First-principles data

## MgTa2O6 [P4_2/mnm]
DFT (r2SCAN) results
softest optical mode frequency at q = 0 (negative if unstable): 25.30 cm⁻¹

## delafossite YCuO2 [R-3m], Cu_i defect
hybrid DFT (HSE06) results
(0/+) donor level above the valence band: 2.70 eV
(0/+) donor level below the conduction band: 1.21 eV
(−/0) acceptor level above the valence band: 3.11 eV
(−/0) acceptor level below the conduction band: 0.81 eV

## Hg(OH)F [P212121], (010) surface, ending in OF over Hg2H2, from the bulk band edges
hybrid DFT (HSE06) results
surface electron affinity (EA): 4.8 eV

## MnGa2TeSe3 [P1]
r²SCAN+rVV10 results
energy separation to the next valence band of the same spin: 0.11 eV

## NiBe4Zn [F-43m]
DFT (r2SCAN) results
ρph(300 K) along the best-conducting direction (r2SCAN): 10.47 μΩ-cm
resistivity ratio of the least conductive to the most conductive direction at the r2SCAN level: 1.00
electron-phonon resistivity at 77 K in the Ziman approximation: 0.73 μΩ-cm
phonon-limited temperature coefficient of resistivity α (r2SCAN, 300 K): 0.470 % per K
Drude mean free time of electrons at 300 K from the r2SCAN functional: 29.8 fs
plasma energy ħω_p (r2SCAN): 3.96 eV

## X1-La2SiO5 (100) deposited on orthorhombic GeSe (100)
r²SCAN+rVV10 results
ideal work of separation: 0.68 J m-2
shortest film–substrate distance: 1.91 angstrom
potential step due to the interface dipole: -1.69 eV

## Y2(CN2)3 [R-3c], La_Y defect
r²SCAN with HSE06 band edges results
ZPL energy for hole capture by the -2 charge state: 4.34 eV
lattice relaxation energy for hole capture by the -2 charge state: 1.37 eV
average phonon energy for hole capture in charge state -2: 82 meV
crossing-point barrier for nonradiative multiphonon hole capture by the center in charge state -2: 1.61 eV
vertical emission energy for radiative hole capture by the -2 state: 2.97 eV
FWHM at 300 K of the luminescence from hole capture by a centre of charge -2: 0.82 eV

## AlIrO4 [Cmmm]
DFT (r2SCAN) results
magnetic moment: 0.0 μ_B/atom

## SnO2 [Pbcn], (100) facet
PET-MAD, on structures that it relaxed and DFT didn't results
remark: on (100), next to O and Sn
MLIP energy of adjacent coadsorbed H2 fragments (MLIP-relaxed structures): -1.10 eV

## Ti3Cu4 [I4/mmm], -0.5% uniaxial deformation along [001]
DFT (r2SCAN) results
softest optical mode frequency at q = 0 (negative if unstable): 116.9 cm⁻¹

## InAl2NAs2 [Cm], pressurized to 8 GPa
DFT (r2SCAN) results
unit cell dimension a: 12.41 angstrom
lattice constant b: 3.647 angstrom
lattice parameter c: 5.162 angstrom
density: 5.137 g/cc
mean distance to the closest neighbouring atom: 2.106 angstrom
smallest first-neighbour distance of nitrogen: 1.859 angstrom

## x-Ca2SiO4, at a temperature of 300 K
DFT (r2SCAN) results
median mean free path of heat-carrying phonons: 3.8 nm
median group velocity of heat-carrying phonons: 2.6 km s⁻¹
median τ of heat-carrying phonons: 1.5 ps